When C₄H₁₂Ag₂N₄O₈Pt (P2₁/c) is calculated with HSE06+D3, the cell volume is 658.5 Å³ and the number of formula units Z is 2.
When GaAlPBi (Pmm2) is calculated with PET-OMat-S (machine-learned potential), the unit-cell volume (4 atoms) is 106.5 Å³.